Computed values

With r²SCAN, we obtain for CuKHF6 (#1) a field gradient Vzz (K) of 1.39 ×10²¹ V/m², a field gradient's asymmetry (K) of 0.93, a quadrupole coupling size (K) of 2.02 MHz, a highest NQR line (K) of 1.15 MHz, a field gradient Vzz (Cu) of -3.72 ×10²¹ V/m² and a field gradient's asymmetry (Cu) of 0.09.
Calculations on Ca2RhIr3Sb4 (P-4m2) with r²SCAN yield a net moment of 0.04 μB per atom.
With SevenNet-0 (machine-learned potential), we obtain for the gold silver chloride AuAgCl5 (#12) (remark: doubtful: it relaxed to a cell whose proportions differ from the given one's by over 8%) a lowest optical phonon at the zone centre (negative if imaginary) of 30.80 cm⁻¹.
With DFT-LDA, we obtain for the neptunium hydride NpH3 (#164) a volume of 9.0 Å³ per atom.